DFT results

Compound	Space group	Functional	Result
Sr₂MnNbO₆	Fm3̄m	r²SCAN	unit-cell volume 499.4 Å³; number of atoms in the cell 40
ZrCr₂SiC₄	P3m1	GGA-PBEsol	unit-cell volume 90.31 Å³; number of formula units Z 1